Calculations on UZr$_3$Tc$_4$ [Pmmm] with r²SCAN yield a mass per unit volume of 10.49 g/cm³, an energy above the convex hull of competing phases of 9 meV per atom, a cohesion energy of 6.33 eV per atom and a total DOS at the Fermi energy of 0.66 per eV per atom. Calculations on InO(NO$_3$) [Pcca] with rev-vdW-DF2 yield a mass per unit volume of 4.07 g/cm³ and an energy above the convex hull of competing phases of 14 meV per atom. With r2SCAN+rVV10, we obtain for amorphous Si94Al6 oxynitride with 85% N (remark: a learned potential made the glass) a mass density ρ$_m$ of 2.942 g/cm³, a modulus of elasticity in tension of 228.398 GPa, a ⟨CN_cation⟩ of 4.000, an avg. bond length of 1.736 angstrom and a formation energy relative to the pure elements of -1.323 eV per atom. With r2SCAN+rVV10, we obtain for NaNb$_2$Te$_4$ [P3m1] a mass per unit volume of 6.28 g/cm³, an energy above the convex hull of competing phases of 51 meV per atom, a cohesion energy of 4.16 eV per atom and a total DOS at the Fermi energy of 0.59 per eV per atom. With HSE06, we obtain for B$_8$P$_2$As$_2$Bi$_3$Sb [Pm] a mass per unit volume of 6.813 g/cm³, an avg. NN distance r$_{NN}$ of 2.084 angstrom, a unit cell dimension a of 6.156 angstrom, a unit-cell edge length b of 3.553 angstrom, a c lattice constant of 11.85 angstrom and a lattice angle β of the conventional cell of 99.97 deg. With a learned potential, we obtain for non-crystalline Te$_{0.68}$Ge$_{0.15}$Si$_{0.12}$Ga$_{0.05}$ a ρ$_{mass}$ of 4.924 g/cm³, an atom density of 28.368 atoms/nm³ and a mean coordination number ⟨r⟩ of 2.723. Calculations on amorphous Sb16As14Se70 with r2SCAN+rVV10 (remark: a learned potential made the glass) yield a dens. of 4.76 g/cm³. Experimentally, KAlSi3O8 (P-1) has a density of 2.57 g/cm³ (triclinic (amazonstone)) and a cohesive energy of 5.8108 eV per atom (microcline, 298 K, thermochemical). With r²SCAN, we obtain for KAlSi$_3$O$_8$ [P$\bar{1}$] a mass per unit volume of 2.54 g/cm³, an energy above the convex hull of competing phases of -18 meV per atom and a cohesion energy of 6.21 eV per atom. With r2SCAN+rVV10, we obtain for amorphous Ta51Al49 oxide (remark: a learned potential made the glass) a mass density ρ$_m$ of 5.857 g/cm³, a modulus of elasticity in tension of 98.729 GPa, a ⟨CN_cation⟩ of 5.034, an avg. bond length of 1.887 angstrom and a formation energy relative to the pure elements of -3.083 eV per atom. Calculations on Re$_2$IrB$_6$ [Cmcm] with r²SCAN yield a mass per unit volume of 12.75 g/cm³, an energy above the convex hull of competing phases of 9 meV per atom, a cohesion energy of 6.95 eV per atom and a total DOS at the Fermi energy of 0.23 per eV per atom. Calculations on CsSb2O4(PO4) [C2/m] with r²SCAN yield a mass per unit volume of 4.56 g/cm³, an energy above the convex hull of competing phases of -26 meV per atom and a cohesion energy of 4.59 eV per atom. With r²SCAN, we obtain for MgGa$_2$SiN$_4$ [I$\bar{4}$2m] a mass per unit volume of 4.69 g/cm³, an energy above the convex hull of competing phases of 29 meV per atom and a cohesion energy of 4.87 eV per atom. Calculations on half-Heusler HfIrSb [F-43m] with r2SCAN+rVV10 yield a mass per unit volume of 13.21 g/cm³, an energy above the convex hull of competing phases of -273 meV per atom and a cohesion energy of 6.72 eV per atom. With rev-vdW-DF2, we obtain for Mg$_2$Al$_2$Se$_5$ [P$\bar{3}$m1] a mass per unit volume of 3.91 g/cm³ and an energy above the convex hull of competing phases of 20 meV per atom. Calculations on Ag$_2$CdSiTe$_4$ [I$\bar{4}$] with r²SCAN yield a mass per unit volume of 5.69 g/cm³, an energy above the convex hull of competing phases of -2 meV per atom and a cohesion energy of 2.80 eV per atom. Calculations on PdPt$_4$ [I4/m] with r²SCAN yield a mass per unit volume of 19.37 g/cm³, an energy above the convex hull of competing phases of 3 meV per atom, a cohesion energy of 5.39 eV per atom and a total DOS at the Fermi energy of 1.73 per eV per atom.